DFT results

DFT-r2SCAN predicts that Pd6Cu2B (Fm-3m, No. 225) has a convex hull distance ΔE_hull of 39 meV per atom, a cohesive energy of 4.44 eV/atom, an electronic DOS g(E_F) of 0.40 per eV per atom, an unenhanced Sommerfeld coefficient γ of 8.46 mJ/(mol K²) and a density of 10.39 g/cm^3.

DFT-r2SCAN predicts that Nb3BAs (Cmcm, No. 63) has a convex hull distance ΔE_hull of 103 meV per atom, a cohesive energy of 6.33 eV/atom, an electronic DOS g(E_F) of 0.47 per eV per atom, an unenhanced Sommerfeld coefficient γ of 5.60 mJ/(mol K²) and a density of 7.96 g/cm^3.